DFT results

Compound  Space group  System  Functional  Remark  Minimum stable defect charge q [e]
tungstenite (tungsten(IV) sulfide)  P6<sub>3</sub>/mmc  Nb at the W position complexed with a vacant W site  hybrid DFT (HSE06)  Nb_W–v_W(-3) may not be converged; shallow levels aren't counted  -3
rutile tin(IV) oxide  P4<sub>2</sub>/mnm  vacant Sn site  hybrid DFT (HSE06)  v_Sn(-4) may not be converged; v_Sn can rearrange into a lower defect; shallow levels aren't counted  -4
zinc-blende gallium monoarsenide  F-43m  Be at the Ga position complexed with a vacant As site  hybrid DFT (HSE06)  the host may rearrange around Be_Ga–v_As(-2); shallow levels aren't counted  -2
monoclinic HfO2  P21/c  In on Hf's site next to La on Hf's site  hybrid DFT (HSE06)  shallow levels aren't counted  -2
monoclinic zirconium oxide  -  Al at the Zr position complexed with N at the O position  hybrid DFT (HSE06)  shallow levels aren't counted  -2